Mg2Pb5S5Se2 [R3m]
functional: DFT-r2SCAN
cell volume V (hexagonal axes): 1043 Å³
number of atoms in the cell: 42